Simulation summary

When La2PtAu3Ge4 (P-4m2) is calculated with r2SCAN, the density is 10.9 g/cm3.